First-principles data

compound & space group & system & theory & result \\
\hline
CaPdO3 & P6322 & neutral O vacancy, 30-atom cell & PBEsol+DMFT & highest long-lived on-site d-electron moment in the paramagnetic (PM) phase 0.030 Bohr magnetons; maximum instantaneous local moment of a d shell 1.110 Bohr magnetons \\
VTi$_{3}$N$_{3}$ & Cm & spin-orbit: if heavy & r2SCAN & r2SCAN logarithmically averaged phonon energy ħω_log, with the spin-orbit coupling correction if any 34.0 meV; intrinsic London penetration depth from r²SCAN, with any correction for spin-orbit coupling 75 nm; intrinsic coherence length ξ$_{0}$ (r²SCAN, SOC-corrected where applicable) 470 nm; λ⟨ω²⟩ (r2SCAN, with any SOC correction) 748 meV² \\
MnNi4Al3 & Im-3m & - & r2SCAN & magnetic moment 0.00 Bohr magnetons per atom \\
ZnIr$_{3}$Sr$_{2}$Ge$_{4}$ & P-4m2 & - & r2SCAN & bulk modulus 116 GPa \\